formula; symmetry; method; remark; result
La6Zn5Ga; Cmmm, orthorhombic; r2SCAN; -; "unit cell volume 637.0 Å³; number of formula units Z 2"
HfNbRuNi; P4mm, tetragonal; PBEsol; -; volume of the unit cell (4 atoms) 61.36 Å³
SnNbMoSe6; P3m1, trigonal; rev-vdW-DF2; -; "conventional cell volume 203.3 Å³; number of formula units Z 1"
K4YSb3Te8; P4332, cubic; r²SCAN+rVV10; -; unit cell volume (64 atoms) 2223 Å³
Lu3Ga5O12; Ia-3d, cubic; r2SCAN; -; "volume of the unit cell (Z = 8) 1803 Å³; volume per atom 11.27 Å³"
TaReN; P4/nmm, tetragonal; r2SCAN; -; "volume of the conventional unit cell 72.42 Å³; number of formula units Z 2"
Y4N3F3; I213, cubic; r2SCAN; -; "volume of the unit cell 1283 Å³; number of formula units Z 8; volume per atom 16.04 Å³"
MnFe2O4; Imma, orthorhombic; r²SCAN+U; -; "cell volume V 316.4 Å³; number of formula units Z 4"
Au4AgIn; C2/m; r2SCAN; -; volume of the unit cell (Z = 2) 216.9 Å³
Ca4Nb2Se9; P63/m; MACE-MPA-0 (machine-learned potential); -; unit cell volume (30 atoms) 858.9 Å³
FePdAl2; P4/mmm; HSE06; -; "unit cell volume 50.42 Å³; number of formula units Z 1"
NbWO5; I4mm, tetragonal; MACE-MPA-0 (machine-learned potential); -; "volume of the unit cell 268.7 Å³; number of atoms in the cell 14"
W2MoReS8; P3m1, trigonal; GFN1-xTB (tight binding); doubtful: it relaxed to a cell whose proportions differ from the given one's by over 8%; "unit cell volume 207.3 Å³; number of atoms in the cell 12"
Sn3Sb2Se6; P-31m, trigonal; MACE-MPA-0 (machine-learned potential); -; "volume of the unit cell 323.9 Å³; number of formula units Z 1"
3C-SiC; F-43m; r2SCAN; -; "volume of the unit cell 83.19 Å³; number of formula units Z 4; volume per atom 10.40 Å³"
TiSnPt2S8; C2/m; MACE-MPA-0 (machine-learned potential); -; "volume of the unit cell (Z = 2) 512.1 Å³; volume per atom 21.34 Å³"
HfCuAl; P4/nmm; HSE06; -; unit cell volume (6 atoms) 101.2 Å³
CoO; P63mc, hexagonal; r²SCAN+U; -; "unit cell volume 142.7 Å³; number of atoms in the cell 12; volume per atom 11.89 Å³"
IrCu; R-3m, rhombohedral; r2SCAN; -; unit cell volume (hexagonal axes, 6 atoms) 78.66 Å³
Ru3Ni; P-6m2, hexagonal; r2SCAN; -; "cell volume (Z = 1) 51.56 Å³; volume per atom 12.89 Å³"
BaTiSe3; I4/mcm; r2SCAN; -; "unit-cell volume 514.3 Å³; number of atoms in the cell 20; volume per atom 25.71 Å³"
WGe2; I4/mmm; r²SCAN+SOC; -; "volume of the conventional unit cell 90.38 Å³; number of formula units Z 2; volume per atom 15.06 Å³"
ReMoO6; P4/nmm, tetragonal; PBE; -; "unit cell volume 220.6 Å³; number of atoms in the cell 16"
Zn3Al4; C2/m, monoclinic; r2SCAN; -; "unit-cell volume 220.4 Å³; number of formula units Z 2"